Calculated properties

Task: estimate the r2SCAN+U result for rhombohedral OsNiSr₂O₆ (R3̄).
Answer: states at Fermi level with spin-orbit coupling 0.40 per eV per atom